Calculated properties

| Formula | Symmetry | Functional | Remark | Result |
|---|---|---|---|---|
| chloryl fluoride (ClO2F) | Cc | r²SCAN+rVV10 | - | energy above hull 6 meV/atom; cohesive energy 2.29 eV/atom; density 2.35 g/cm³ |
| cubic LaPb3(100)/tetragonal BaWO4(001) | - | r²SCAN+rVV10 with HSE06 band edges | this method failed a lab check: a barrier's change between two metals on one substrate | electron barrier 0.723 eV; hole barrier 5.49 eV |
| Ca2Rh2Zn15 | R-3m | r2SCAN | - | states at the Fermi level 0.39 per eV per atom |
| Lu5Si3O | I4/mcm | r2SCAN | - | elastic constant (C11) 153 GPa; elastic constant (C12) 13.8 GPa; elastic constant (C13) 60.3 GPa; elastic constant (C33) 167 GPa; elastic constant (C44) 66.3 GPa; elastic constant (C66) 38.5 GPa |